Simulation summary

r2SCAN + spin-orbit coupling predicts that electrons in anorpiment (arsenic trisulfide) has a S (600 K, doping 1e+18 cm⁻³) of -667 uV/K, a S (600 K, doping 1e+19 cm⁻³) of -469 uV/K, a S (600 K, doping 1e+20 cm⁻³) of -272 uV/K and a S (600 K, doping 1e+21 cm⁻³) of -90 uV/K.
r2SCAN+rVV10 shifted to the HSE06 gap gives C₂₀H₂₃N₃O₇ (P1) a static index of refraction (electronic only) of 1.76, an electronic dielectric constant of 3.10, a refractive index at a wavelength of 589 nm of 1.82, a birefringence Δn at long wavelengths of 0.301, a Δn(589 nm) of 0.316 and an Abbe number (ν_d) of 14.
r2SCAN+rVV10 gives the neutral Tl vacancy in Cl₉Nb₂S₄Tl₅ (Immm) (site 2a at 0 0 0, Tl-rich) a formation energy before relaxation of 1.85 eV and a ΔM_tot of 1 Bohr magnetons.
r2SCAN predicts that the neutral Ti vacancy in TiW (Fd3̄m) (Ti-rich) has a formation energy before relaxation of 2.95 eV and a ΔM_tot of -0.6 Bohr magnetons.